Calculated properties

rhombohedral B5P3AsSb (R3m, no. 160); DFT-r2SCAN; CBM effective mass: 0.32 m_e